Simulation summary

## BaMn₂O₄ (space group I4₁/a)
DFT (r2SCAN) results
remark: not an altermagnet
current spin polarization P (maximized over direction): 0.00 %
largest altermagnetic splitting between spin-up and spin-down bands: 0.00 eV
average altermagnetic spin splitting: 0.000 eV